Computed values

Al2 P4 Sr3 (C2/c, #15), phosphorus on the aluminum site (P$_\text{Al}$) by r²SCAN with HSE06 band edges (remark: further charges may be stable) -> E(2+/0) - E$_{VBM}$ 0.79 eV, E$_{CBM}$ - E(2+/0) 1.18 eV, E(0/2-) - E$_{VBM}$ 1.62 eV, E$_{CBM}$ - E(0/2-) 0.35 eV
Cr1 Nb1 O6 Sr2 (C2/m, #12), +1% [010] uniaxial strain by PET-OMat-S+D3(BJ) (machine-learned potential) (remark: not the ground state) -> wavenumber of the lowest-lying optical phonon at the Brillouin zone centre (negative if imaginary) 48.33 cm^-1
Ag1 Pd3 Sb1 (P2$_{1}$/m, #11) by r²SCAN -> volume per atom 16.6 A^3/atom
B1 O20 P5 Sr6 (I$\bar{4}$c2, #120) by r²SCAN -> Sr-projected mean phonon frequency 131 cm^-1, B-projected mean phonon frequency 878 cm^-1, P-projected mean phonon frequency 642 cm^-1, O-projected mean phonon frequency 502 cm^-1
juangodoyite Na$_{2}$Cu(CO$_{3}$)$_{2}$, for T = 300 K by r²SCAN -> lattice component of thermal conductivity (κ$_{l}$) 1.6 W/m·K, κ$_{L}$ (isotopically pure) 1.6 W/m·K, polycrystalline lattice thermal conductivity (100 nm grain size) 1.4 W/m·K, phononic thermal diffusivity 0.67 mm²/s, heat capacity at constant volume (C$_{v}$) 2.38 MJ/(m³ K)
Sr2NiPdP2 (P-6m2) by r²SCAN -> Sr 4d projected DOS at the Fermi level (states/eV per Sr atom) 0.20, Ni 3d projected DOS at the Fermi level (states/eV per Ni atom) 1.35, Pd 4d projected DOS at the Fermi level (states/eV per Pd atom) 0.32, P 3p projected DOS at the Fermi level (states/eV per P atom) 0.53
Ce2 Ge3 Zn6 (P$\bar{6}$2m, #189) by r²SCAN -> per-atom electron population of the occupied Ce(5d) states 2.5, barycentre of the filled part of the Ce 5d band referenced to the Fermi energy -2.92 eV, per-atom electron population of the occupied Ce(4f) states 1.2, barycentre of the filled part of the Ce 4f band referenced to the Fermi energy -0.46 eV, per-atom electron population of the occupied Zn(3d) states 10, barycentre of the filled part of the Zn 3d band referenced to the Fermi energy -8.02 eV
B2 Fe5 Hf2 W1 (P4/mbm, #127) by r²SCAN -> Fe–B nearest-neighbor distance 2.08 Å, W–Fe nearest-neighbor distance 2.50 Å, Hf–B nearest-neighbor distance 2.59 Å